Simulation summary

| Crystal | Symmetry | Functional | Result |
|---|---|---|---|
| V2Ag2O7 | C2/m, no. 12 | DFT-r2SCAN | volume of the conventional unit cell (Z = 2) 323.4 Å³ |
| MoSTe | P-6m2, no. 187 | HSE06+D3(BJ) | volume of the conventional unit cell 117.1 Å³; number of formula units Z 2 |
| full-Heusler SnPd2Sc | - | OFR2 | volume of the conventional unit cell (Z = 4) 275.4 Å³ |
| Ni5Os4 | I4/mmm, no. 139 | DFT-PBEsol | volume of the conventional unit cell (18 atoms) 217.4 Å³ |